DFT results

[r2SCAN] VCuI3 (space group P6_3/m): energy of the lowest non-altermagnetic order relative to the lowest altermagnetic order = -0.1 meV per magnetic atom, average AM spin splitting = 0.000 eV, largest altermagnetic band splitting = 0.00 eV, spin polarisation of the current along its most favourable direction = 0.0 %
[PBE+U] FeCrO3 (space group R3c): energy of the lowest non-altermagnetic order relative to the lowest altermagnetic order = 41.0 meV per magnetic atom, average AM spin splitting = 0.031 eV, largest altermagnetic band splitting = 0.21 eV